Crystal  Symmetry  System  Method  Remark  Result
MoCoP  Pnma  -  r2SCAN  -  rigidity modulus 131 GPa; tensile modulus 338 GPa
CrB(021)/CaNb₂O₆(110) stack  -  -  r2SCAN+rVV10  -  shortest interatomic distance across the interface 1.37 Å; interface dipole 1.52 eV
Sc₂(SeO₃)₂(SeO₄)  P2₁/c  -  r2SCAN  -  formation energy relative to the convex hull 0.0 meV/atom; cohesive energy 4.78 eV/atom; D_calc 3.66 g/cm3
Y₃SbSe  Pnma  -  r2SCAN+rVV10  -  N(E_F) 0.51 per eV per atom
Nb₅Ge  Cmmm  -  r2SCAN  -  N(E_F) 0.70 per eV per atom
Cs2In3  I4/mmm  holes  r2SCAN + SOC  The undoped crystal's own electrons and holes change the coefficient by 10 μV/K or more up to 10²⁰ per cm³ at 300 K, up to 10²⁰ at 600 K and up to 10²⁰ at 900 K, and the second set's often at heavier doping and lower temperature too. Those values, of which some even have their sign reversed, hang on the overlap, and on giving electrons and holes the same relaxation time. r2SCAN can close a real gap. HSE06 gives these bands a gap of 0.16 eV  peak τ-scaled power factor σS²/τ at 300 K 4.1 ×10¹⁰ W/(m K² s); peak τ-scaled power factor σS²/τ at 600 K 6.7 ×10¹⁰ W/(m K² s); peak τ-scaled power factor σS²/τ at 900 K 12 ×10¹⁰ W/(m K² s)
FeNbO₃F  P2₁/m  -  r2SCAN+U  -  logarithmic volume derivative of the magnetic moment 0.03; B 115 GPa
YFe₂Ga₂C  P4/mmm  +1.5% biaxial strain in the (001) plane  PET-OMat-S (machine-learned potential)  -  softest optical mode frequency at q = 0 (negative if unstable) 151.9 cm-1
IrS2  Pnma  electrons  r2SCAN + SOC  The undoped crystal's own electrons and holes change the coefficient by 10 μV/K or more up to 10¹⁹ per cm³ at 600 K and up to 10²⁰ at 900 K, and the second set's often at heavier doping and lower temperature too. Those values, of which some even have their sign reversed, hang on the gap, and on giving electrons and holes the same relaxation time. r2SCAN usually makes a gap too narrow. HSE06 gives these bands a gap of 1.11 eV  absolute Seebeck coefficient S(T = 600 K) at doping level N = 1e+18 cm⁻³ -199 uV/K; absolute Seebeck coefficient S(T = 600 K) at doping level N = 1e+19 cm⁻³ -490 uV/K; absolute Seebeck coefficient S(T = 600 K) at doping level N = 1e+20 cm⁻³ -313 uV/K; absolute Seebeck coefficient S(T = 600 K) at doping level N = 1e+21 cm⁻³ -151 uV/K
a-AlN  -  Mg_Al  HSE06  this method missed its lab check in oxides; a learned potential made the glass; only 3 of 6 sites gave a value  standard deviation over sites of the vertical charge transition level above the VBM, charge 0 to -1 0.56 eV
AgPb₂IBr₄  C2/m  -  r2SCAN+rVV10  -  DOS-weighted average of E − E_VBM over occupied I 5p states -1.18 eV; per-atom electron population of the occupied Br(4p) states 5.4; DOS-weighted average of E − E_VBM over occupied Br 4p states -2.28 eV
GaAs0.25Sb0.75/Al0.9375Ga0.0625As on In0.3125Ga0.6875As(001)  -  -  HSE06 + SOC  -  band offset CBM(Al₀.₉₃₇₅Ga₀.₀₆₂₅As) − CBM(GaAs₀.₂₅Sb₀.₇₅) -0.134 eV; band offset VBM(GaAs₀.₂₅Sb₀.₇₅) − VBM(Al₀.₉₃₇₅Ga₀.₀₆₂₅As) 1.23 eV; theoretical band gap of GaAs₀.₂₅Sb₀.₇₅ 0.692 eV; theoretical band gap of Al₀.₉₃₇₅Ga₀.₀₆₂₅As 1.79 eV
Ag(100)/SrSnO₃(010) stack  -  -  r2SCAN+rVV10  -  shortest interatomic distance across the interface 2.30 Å; interface dipole -0.0690 eV
V₈Mn₂Fe  C2/m  -  r2SCAN  -  D_calc 6.94 g/cm3
Sc₂Pd₂Ga  C2/c  -  r2SCAN  -  volume 17.8 Å3/atom
Ca₂Pt₃Sn₅  Cmc2₁  -  r2SCAN  -  DOS at the Fermi level (SOC included) 0.25 per eV per atom